First-principles data

Li2IrSb [F-43m, #216]; HSE06; cell volume V 237.1 Å³; number of atoms in the cell 16; volume per atom 14.82 Å³
VN [P63/mmc]; PET-MAD-S 1.6 (machine-learned potential); cell volume V (8 atoms) 68.86 Å³